{"formula": "Y12Fe6Ge", "sg": "Im-3", "xc": "r2SCAN + SOC", "spin magnetization [T]": 0.22}
{"formula": "TaCrP", "sg": "Pnma", "xc": "r2SCAN + SOC", "spin magnetization [T]": 0.52}
{"formula": "MnNi3", "sg": "Pmmm", "xc": "r2SCAN + SOC", "spin magnetization [T]": 1.45, "measured": "MnNi3 (Cu3Au(L1_2) type, ordered, Pm-3m): saturation magnetisation = 1.09 T (extrapolated to 0 K, highest reported value)"}